Task: estimate the PBEsol+DMFT result for CaNbO2 (space group R-3m).
Answer: electronic specific heat coefficient Cel/T 3.064 mJ/(mol K²)

Q: What does PBEsol+DMFT give for S₂Se₂SnTi (space group Pm, no. 6) (pressure: 6 GPa)?
A: The electronic specific heat coefficient Cel/T is 2.862 mJ/(mol K²).

Task: estimate the r²SCAN result for Al₄La₃Ni₄ (space group I4̄3m, no. 217).
Answer: distance to the convex hull 72 meV atom⁻¹, cohesive energy 4.56 eV atom⁻¹, DOS(EF) 0.53 per eV per atom, bare linear specific-heat coefficient γb 13.6 mJ/(mol K²) and mass per unit volume 5.96 g/cm3

Q: What does r²SCAN+rVV10 give for Sr(H2PO2)2 (space group C2/c)?
A: The vibrational entropy S_vib at T = 50 K is 15 J/(mol K), the vibrational entropy S_vib at T = 100 K is 51 J/(mol K), the vibrational entropy S_vib at T = 200 K is 118 J/(mol K), the vibrational entropy S_vib at T = 298 K is 169 J/(mol K), the vibrational entropy S_vib at T = 600 K is 292 J/(mol K) and the vibrational entropy S_vib at T = 1000 K is 404 J/(mol K).

Q: What does r²SCAN give for La₅Y (space group P4/mmm, no. 123)?
A: The cohesive energy is 3.98 eV atom⁻¹, the DOS(EF) is 1.08 per eV per atom, the bare linear specific-heat coefficient γb is 15.30 mJ/(mol K²) and the mass per unit volume is 5.75 g/cm3.

Q: What does PBEsol+DMFT give for CoTi₄ (space group I4/m, no. 87)?
A: The electronic specific heat coefficient Cel/T is 19.575 mJ/(mol K²).

Task: estimate the r²SCAN result for Ge₂Pt₃Sc₂ (space group Pbam, no. 55).
Answer: distance to the convex hull 0.0 meV atom⁻¹, cohesive energy 5.79 eV atom⁻¹, DOS(EF) 0.23 per eV per atom, bare linear specific-heat coefficient γb 3.71 mJ/(mol K²), mass per unit volume 11.6 g/cm3 and ΔHf (incl. SOC) -1.071 eV atom⁻¹

Task: estimate the r²SCAN+rVV10 result for CaP15 (space group P-1).
Answer: distance to the convex hull 39 meV atom⁻¹, cohesive energy 3.62 eV atom⁻¹, DOS(EF) 0.29 per eV per atom, bare linear specific-heat coefficient γb 10.9 mJ/(mol K²) and mass per unit volume 2.56 g/cm3